Computed values

r2SCAN meta-GGA predicts that LiSi₂N₃ in Cmc2₁, No. 36 has a minimum silicon–nitrogen bond distance d_min of 1.68 Å and a minimum lithium–nitrogen bond distance d_min of 2.06 Å.